Calculated properties

1. NiPd4Zn3 (P4/mmm): r²SCAN cell volume V 109.0 Å³, number of formula units Z 1
2. Cu2ZnCl4 (P-42m): GFN1-xTB (tight binding) unit-cell volume 161.4 Å³, number of atoms in the cell 7
3. IrI3 (C2/m): rev-vdW-DF2 volume of the unit cell 543.7 Å³, number of formula units Z 4
4. WCu2Ni (P4/mmm): GGA-PBEsol cell volume V 49.58 Å³, number of atoms in the cell 4
5. AlBCSe (P3m1): r2SCAN+rVV10 volume of the unit cell 50.16 Å³, number of atoms in the cell 4, volume per atom 12.54 Å³
6. CsTiO6I (P312): GGA-PBEsol cell volume 156.1 Å³, number of atoms in the cell 9, volume per atom 17.35 Å³
7. IrPdCuGa (F-43m): PET-OMat-S (machine-learned potential) conventional cell volume 221.7 Å³, number of atoms in the cell 16
8. Pb2HfTiO6 (I4mm): GGA-PBEsol cell volume V 263.5 Å³, number of formula units Z 2
9. RbLiMgS2 (I-4m2): r²SCAN unit cell volume 232.6 Å³, number of formula units Z 2
10. TiSi3NbC5 (P3m1): CHGNet 0.3.0 (machine-learned potential) volume of the unit cell 116.7 Å³, number of formula units Z 1, volume per atom 11.67 Å³
11. K2Ag2ZrTe4 (C222): r²SCAN conventional cell volume (18 atoms) 616.1 Å³, volume per atom 34.23 Å³
12. Nb2NSe2 (P-3m1): r2SCAN+D4 unit cell volume (Z = 1) 87.35 Å³
13. Ti2SiGe3 (C2): LDA unit cell volume 176.8 Å³, number of atoms in the cell 12, volume per atom 14.73 Å³
14. 6H-CdI2 (P3m1): HSE06+D3(BJ) conventional cell volume 307.2 Å³, number of formula units Z 3, volume per atom 34.13 Å³
15. Sr2AuAs (R3m): GGA-PBEsol volume of the conventional unit cell (hexagonal axes) 380.2 Å³, number of formula units Z 3
16. CaHfN2 (R-3m): SOGGA cell volume (hexagonal axes) 187.0 Å³, number of formula units Z 3
17. Ga3N2Sb (Cm): r²SCAN volume of the unit cell (24 atoms) 389.1 Å³
18. Sr2ZnSnN (P21/m): r2SCAN+rVV10 cell volume V (10 atoms) 251.1 Å³, volume per atom 25.11 Å³
19. ZrPtPdIn (F-43m): GGA-PBEsol unit cell volume 280.8 Å³, number of formula units Z 4, volume per atom 17.55 Å³
20. CaPbTi2O5Se (Amm2): GGA-PBE cell volume V 319.0 Å³, number of atoms in the cell 20, volume per atom 15.95 Å³
21. Nb7Ge (P21/m): r²SCAN unit cell volume (32 atoms) 568.3 Å³, volume per atom 17.76 Å³
22. VFeGaC (P-3m1): LDA conventional cell volume (8 atoms) 85.61 Å³
23. ideal β-cristobalite SiO2: LDA unit-cell volume 405.3 Å³, number of formula units Z 8
24. cinnabar-type HgSe (P3221): r2SCAN+rVV10 unit cell volume 156.7 Å³, number of formula units Z 3, volume per atom 26.12 Å³
25. V2Mn9FeO16 (C2/m): PBE+U unit cell volume 674.8 Å³, number of atoms in the cell 56, volume per atom 12.05 Å³
26. In6GaAlN8 (P3m1): GFN1-xTB (tight binding) unit cell volume 255.9 Å³, number of formula units Z 1, volume per atom 16.00 Å³
27. In3Al3N2As4 (P3m1): MACE-MPA-0 (machine-learned potential) conventional cell volume 257.8 Å³, number of formula units Z 1, volume per atom 21.48 Å³
28. CeAuSb2 (P4/nmm): MACE-MPA-0 (machine-learned potential) conventional cell volume (Z = 2) 200.1 Å³
29. CeSbNTe2 (R-3m): r²SCAN cell volume (hexagonal axes, 30 atoms) 812.1 Å³
30. Ba2ZnTeO6 (Fm-3m): GGA-PBE cell volume 582.1 Å³, number of atoms in the cell 40, volume per atom 14.55 Å³
31. CaV4O6 (Cmcm): r²SCAN cell volume (44 atoms) 454.1 Å³
32. Cd4MgZn3Te8 (I-4m2): RPBE volume of the conventional unit cell 1130 Å³, number of formula units Z 2, volume per atom 35.32 Å³